Simulation summary

## Sr2Pt4AgSb3 [P-4m2], -4.5% uniaxial strain along [001]
WC results
average DOS within approximately ±0.2 eV of the Fermi level: 0.382 states/eV per atom

## YPd6Al [P4/mmm]
r2SCAN+rVV10 results
average DOS within approximately ±0.2 eV of the Fermi level: 0.663 states/eV per atom

## InMnSn [P4/nmm, tetragonal]
DFT-LDA results
average DOS within approximately ±0.2 eV of the Fermi level: 0.722 states/eV per atom
maximum atom-resolved spin moment: 3.159 Bohr magnetons

## V₃Cr₃Sb₂ [R32, rhombohedral]
MGGAC results
remark: doubtful: a missing or small moment may come from starting with too little spin, or none
average DOS within approximately ±0.2 eV of the Fermi level: 0.769 states/eV per atom